Calculated properties

* K2NaSbSe4 (I-42m): r2SCAN+rVV10 unit-cell volume 465.3 Å³, number of atoms in the cell 16
* Tl2BiNpO6 (Fm-3m): r2SCAN unit-cell volume 663.2 Å³, number of atoms in the cell 40
* SrFe2O5 (Pbam): r2SCAN+U unit-cell volume (Z = 4) 385.0 Å³
* HfFeAl intermetallic (Amm2, No. 38): r2SCAN unit-cell volume (Z = 8) 375.8 Å³
* cubic ZrO2 (Fm-3m, No. 225): PBE unit-cell volume (12 atoms) 134.3 Å³
* francium potassium indium chloride (Fr2KInCl6) (Fm-3m, No. 225): HSE06 unit-cell volume (Z = 4) 1369 Å³
* PbCdSnTe3 (Imm2): PET-OMAD-S (machine-learned potential) unit-cell volume (12 atoms) 364.6 Å³
* Y2SeH4 (R-3m, No. 166): HSEsol unit-cell volume (hexagonal axes, 21 atoms) 254.9 Å³, volume per atom 12.14 Å³
* tantalum hafnium silicide (TaHfSi2) (P2_1/m, No. 11): r2SCAN unit-cell volume 127.6 Å³, number of atoms in the cell 8
* TmCr5In intermetallic (P6_3/mmc, No. 194): PBE unit-cell volume 437.4 Å³, number of formula units Z 4
* MnCrF5 (C2/c): r2SCAN unit-cell volume (28 atoms) 359.0 Å³
* Zn3Al6SiP4Se8 (I-4, No. 82): r2SCAN unit-cell volume (Z = 2) 983.4 Å³